{"compound": "Sr2ScO3Cl", "space_group": "No. 129", "method": "r2SCAN shifted to the HSE06 gap", "refractive index in the long-wavelength limit": 1.86, "high-frequency dielectric constant ε∞": 3.46, "589 nm refractive index": 1.89, "zero-frequency electronic birefringence Δn(0)": 0.016, "refractive-index anisotropy at 589 nm": 0.016, "Abbe value": 42}
{"compound": "CaBiSbO4", "space_group": "No. 8", "system": "superlattice period 1 + 1", "method": "WC", "theoretical band gap [eV]": 1.91}
{"compound": "Cd2Mn3O8", "space_group": "C2/m", "method": "r2SCAN+U shifted to the HSE06 gap", "direct absorption onset at α = 1 μm⁻¹ [eV]": 3.22, "theoretical energy difference ΔE (absorption onset minus band gap) [eV]": 0.21, "direct absorption onset at α = 10 μm⁻¹ [eV]": 3.63, "absorption coefficient at 589 nm from direct transitions [per μm]": 0.00, "ideal PCE at 0.5 μm absorber thickness (direct transitions only) [%]": 2.7}
{"compound": "InGa4P2As3", "space_group": "No. 44", "system": "-1.5% biaxial strain parallel to (001)", "method": "HSE06 hybrid DFT", "cell parameter a [angstrom]": 3.944, "cell length b [angstrom]": 3.952, "c-axis lattice parameter [angstrom]": 28.83, "crystal density [g/cm³]": 5.029, "average nearest-neighbour interatomic distance [angstrom]": 2.424, "min. Ga–1NN distance [angstrom]": 2.378}
{"compound": "TiNb6Rh", "space_group": "No. 65", "method": "r2SCAN meta-GGA", "3d orbital population per Ti atom (occupied states)": 2.8, "centre of gravity of the occupied Ti 3d states with respect to the Fermi energy [eV]": -1.28, "4d orbital population per Nb atom (occupied states)": 4.3, "centre of gravity of the occupied Nb 4d states with respect to the Fermi energy [eV]": -1.89, "4d orbital population per Rh atom (occupied states)": 8.1, "centre of gravity of the occupied Rh 4d states with respect to the Fermi energy [eV]": -3.31}
{"compound": "C16H13Br4N", "space_group": "P-1", "method": "HSE06 hybrid DFT", "theoretical band gap [eV]": 3.39}
{"compound": "Lu2Zn17", "space_group": "No. 166", "method": "r2SCAN meta-GGA", "remark": "metallic, and in good metals electrons carry most of the heat", "Pugh ratio (K/G)": 1.59, "longitudinal speed of sound [km/s]": 4.62, "S-wave velocity VS [km/s]": 2.70, "average acoustic velocity [km/s]": 3.00, "Debye temperature TD [K]": 361, "minimal lattice thermal conductivity (k_min) [W m⁻¹ K⁻¹]": 0.91}
{"compound": "La3Cu4Zn4", "space_group": "Immm", "method": "r2SCAN meta-GGA", "E_f [eV atom⁻¹]": -0.26}
{"compound": "SrIr2In5", "space_group": "Immm", "method": "r2SCAN meta-GGA", "DOS(EF) [per eV per atom]": 0.46}
{"compound": "hexagonal lanthanum(III) oxide", "space_group": "No. 164", "system": "La-site Co", "method": "r2SCAN with HSE06 band edges", "number of unpaired electrons in the -2 charge state": 2, "number of unpaired electrons in the -3 charge state": 1, "number of unpaired electrons in the -4 charge state": 0.00}
{"compound": "Ti3GaC2", "space_group": "P63/mmc", "system": "holes", "method": "HSE06 + SOC", "S at carrier concentration 1e+18 cm⁻³ and T = 900 K [uV/K]": 19, "S at carrier concentration 1e+19 cm⁻³ and T = 900 K [uV/K]": 19, "S at carrier concentration 1e+20 cm⁻³ and T = 900 K [uV/K]": 19, "S at carrier concentration 1e+21 cm⁻³ and T = 900 K [uV/K]": 19}
{"compound": "Ag2CuAl", "space_group": "No. 123", "method": "PET-OMat-S (machine-learned potential)", "bulk modulus B [GPa]": 99}
{"compound": "MgCoFe4O8", "space_group": "No. 160", "method": "r2SCAN+U", "phonon contribution to the Helmholtz free energy (T = 50 K) [meV per atom]": 68, "phonon contribution to the Helmholtz free energy (T = 100 K) [meV per atom]": 67, "phonon contribution to the Helmholtz free energy (T = 200 K) [meV per atom]": 60, "phonon contribution to the Helmholtz free energy (T = 298 K) [meV per atom]": 46, "phonon contribution to the Helmholtz free energy (T = 600 K) [meV per atom]": -32, "phonon contribution to the Helmholtz free energy (T = 1000 K) [meV per atom]": -191}
{"compound": "strontium tellurite", "space_group": "No. 5", "method": "r2SCAN meta-GGA", "bulk modulus B [GPa]": 37}
{"compound": "cadmium oxalate", "space_group": "No. 14", "method": "a fit to the RPA's screening (on r2SCAN's bands)", "screening parameter μ [Å⁻¹]": 1.42}
{"compound": "Y3CoO6", "space_group": "No. 36", "method": "r2SCAN+U shifted to the HSE06 gap", "direct absorption onset at α = 1 μm⁻¹ [eV]": 3.39, "theoretical energy difference ΔE (absorption onset minus band gap) [eV]": 0.09, "direct absorption onset at α = 10 μm⁻¹ [eV]": 4.02, "absorption coefficient at 589 nm from direct transitions [per μm]": 0.00, "ideal PCE at 0.5 μm absorber thickness (direct transitions only) [%]": 1.7}
{"compound": "GaAlB2P4", "space_group": "Amm2", "system": "-3% biaxial strain in the (001) plane", "method": "r2SCAN meta-GGA", "theoretical band gap [eV]": 0.55}
{"compound": "NaH2PO2", "space_group": "No. 12", "method": "r2SCAN+rVV10", "distance to the convex hull [meV per atom]": 79, "cohesive energy [eV atom⁻¹]": 3.91, "crystal density [g/cm³]": 1.73}
{"compound": "Fd-3m MgAl2O4(100) on Fm-3m RbF(100)", "method": "r2SCAN+rVV10", "shortest nearest-neighbour distance across the interface [angstrom]": 1.77}
{"compound": "ZrTi2O6", "space_group": "P1", "method": "r2SCAN meta-GGA", "remark": "signs depend on the cell's orientation", "r13 [pm/V]": -0.76, "r61 [pm/V]": -0.44, "r12 [pm/V]": -0.43, "r51 [pm/V]": -0.42, "r23 [pm/V]": 0.34, "r52 [pm/V]": 0.29}
{"compound": "Y6Cu2Au", "space_group": "No. 71", "method": "r2SCAN meta-GGA", "theoretical band gap [eV]": 0.00}
{"compound": "BiZnO2F", "space_group": "No. 11", "method": "r2SCAN+rVV10", "Bi-site Vzz [×10²¹ V/m²]": -61.0, "ηQ(Bi)": 0.07, "magnitude of the Bi quadrupole coupling constant [MHz]": 622, "highest ν_NQR(Bi) [MHz]": 104, "Zn-site Vzz [×10²¹ V/m²]": 3.42, "ηQ(Zn)": 0.27}
{"compound": "SrZn2Al2", "space_group": "No. 139", "system": "in the unit cell of LaZn2Al2", "method": "r2SCAN meta-GGA", "electron-phonon resistivity at 300 K [micro-ohm cm]": 9.1}
{"compound": "CaMgTi2O6", "space_group": "No. 146", "method": "r2SCAN meta-GGA", "magnitude of the Mg quadrupole coupling constant [MHz]": 0.071, "highest ν_NQR(Mg) [MHz]": 0.021}